Formula  Functional  Result
NaTaO3/Ba0.5Pb0.5Hf0.25Ge0.75O3 on LaGaO3(001)  a dielectric-dependent hybrid + spin-orbit coupling  hole barrier from the first layer into the second -1.09 eV; calculated first layer's gap 4.48 eV; calculated second layer's gap 3.25 eV
Ge/GaSb0.375P0.625 on GaAs(110)  HSE06 + spin-orbit coupling  hole barrier from the first layer into the second 0.316 eV; calculated first layer's gap 0.711 eV
Ag0.5K0.5TaO3/Sr0.5Pb0.5Sn0.25Ge0.75O3 on Sr0.5Pb0.5Sn0.25Ge0.75O3(001)  a dielectric-dependent hybrid + spin-orbit coupling  hole barrier from the first layer into the second -0.362 eV; calculated first layer's gap 3.393 eV; calculated second layer's gap 1.960 eV
Al0.4375In0.5625P/AlP0.125As0.875 on GaAs(110)  HSE06 + spin-orbit coupling  hole barrier from the first layer into the second -0.074 eV; calculated first layer's gap 2.103 eV; calculated second layer's gap 1.987 eV